PET-OMat-S (machine-learned potential) gives TiNbCN [R3m] a volume of the conventional unit cell (hexagonal axes) of 127.3 Å³, a number of formula units Z of 3 and a volume per atom of 10.61 Å³.
DFT (PBEsol) gives BaSrAg4S4 (barium strontium silver sulfide) [C2/m] a cell volume V of 441.6 Å³, a number of formula units Z of 2 and a volume per atom of 22.08 Å³.
DFT (r2SCAN) predicts that BaPdH (barium palladium hydride) [Cmcm] has a cell volume (Z = 4) of 244.4 Å³.
hybrid DFT (HSE06) gives IrCo8 [I4/mmm] (remark: doubtful: the cell isn't fully relaxed) a unit-cell volume (Z = 2) of 220.0 Å³.
r²SCAN+rVV10 predicts that CaSrNCl [Imma] has a unit-cell volume of 660.5 Å³, a number of formula units Z of 8 and a volume per atom of 20.64 Å³.
rVV10 gives ordered Hf0.4Zr0.4Ti0.2Se2 [Cm] a conventional cell volume of 757.8 Å³ and a number of atoms in the cell of 30.
DFT (PBE) gives LuAlO3 [P63/mmc] a unit cell volume (Z = 2) of 116.5 Å³.
r²SCAN+D4 predicts that Ba2YTaO6 [Fm-3m] has a unit cell volume of 602.0 Å³ and a number of atoms in the cell of 40.
hybrid DFT (HSE06) predicts that SrSnBr4 (strontium tin bromide) [C2/m] has a volume of the unit cell (Z = 2) of 490.2 Å³.
PET-OMat-S (machine-learned potential) gives RuPtPdNi [Pmmm] a unit cell volume (4 atoms) of 55.69 Å³ and a volume per atom of 13.92 Å³.
DFT (r2SCAN) predicts that Cs2BaIrO4 (cesium barium iridium oxide) [I-4m2] (remark: not the ground state) has a unit-cell volume of 333.3 Å³ and a number of atoms in the cell of 16.
DFT (PBEsol) gives PtPdZnGa intermetallic [P4mm] a cell volume (4 atoms) of 56.51 Å³ and a volume per atom of 14.13 Å³.
DFT (PBEsol) gives FeB-type HfSi [Pnma] a unit-cell volume of 133.4 Å³ and a number of atoms in the cell of 8.
vdW-DF-cx predicts that Bi2S (bismuth sulfide) [P-3m1] has a unit cell volume of 350.3 Å³ and a number of formula units Z of 4.
DFT (LDA) gives NbCo2Al [P4/mmm] a volume of the conventional unit cell of 48.49 Å³, a number of formula units Z of 1 and a volume per atom of 12.12 Å³.
PET-OMAD-S (machine-learned potential) predicts that magnesite (MgCO3) [R-3c] has a volume of the unit cell (hexagonal axes) of 279.2 Å³ and a number of atoms in the cell of 30.
PET-MAD-S 1.6 (machine-learned potential) predicts that hexagonal K3Sb has a conventional cell volume of 346.0 Å³, a number of formula units Z of 2 and a volume per atom of 43.24 Å³.
DFT (r2SCAN) gives Ag2GaBiGeO6 [C2] a unit cell volume of 321.8 Å³ and a number of formula units Z of 2.
vdW-DF3-opt1 predicts that KCdP (potassium cadmium phosphide) [P6_3/mmc] has a unit-cell volume (Z = 2) of 160.8 Å³ and a volume per atom of 26.81 Å³.
SevenNet-l3i5+D3(BJ) (machine-learned potential) gives CsRbP2F8 [C2] a unit-cell volume of 472.7 Å³ and a number of atoms in the cell of 24.
DFT (r2SCAN) predicts that MgZnSe2 (magnesium zinc selenide) [R-3m] has a unit-cell volume (hexagonal axes) of 235.6 Å³, a number of formula units Z of 3 and a volume per atom of 19.63 Å³.
PET-OMAD-S (machine-learned potential) gives NbV2Mo3 [C2/m] a volume of the conventional unit cell of 178.3 Å³ and a number of atoms in the cell of 12.
HISS predicts that GaAlZnSe2STe [P1] has a volume of the conventional unit cell of 174.3 Å³, a number of atoms in the cell of 7 and a volume per atom of 24.90 Å³.
PET-OMAD-S (machine-learned potential) gives tetragonal InTlTe2 a unit cell volume (Z = 4) of 504.7 Å³ and a volume per atom of 31.54 Å³.
MACE-MPA-0 (machine-learned potential) gives Sc2InAlO6 (scandium indium aluminum oxide) [R3] a cell volume (hexagonal axes) of 341.0 Å³ and a number of formula units Z of 3.
DFT (PBEsol) gives scheelite-type VScO4 a unit cell volume of 246.8 Å³ and a number of formula units Z of 4.
DFT (r2SCAN) predicts that TaWMo2As4 (tantalum tungsten molybdenum arsenide) [Pmm2] has a unit-cell volume (8 atoms) of 132.0 Å³.
hybrid DFT (HSE06) gives A15 Ti3Ir [Pm-3n] a volume of the conventional unit cell of 123.8 Å³, a number of formula units Z of 2 and a volume per atom of 15.47 Å³.
DFT (PBEsol) predicts that TiMoH (titanium molybdenum hydride) [Cm] has a unit cell volume of 66.30 Å³, a number of formula units Z of 2 and a volume per atom of 11.05 Å³.
DFT (r2SCAN) predicts that Y2CS [R-3m] has a conventional cell volume (hexagonal axes, 12 atoms) of 228.6 Å³.
r²SCAN+D3(BJ) predicts that C28H30O2S2 [P-1] has a volume of the unit cell of 573.3 Å³ and a number of formula units Z of 1.
DFT (r2SCAN) predicts that SrZr3O6 [R32] has a unit cell volume (hexagonal axes) of 397.5 Å³ and a number of atoms in the cell of 30.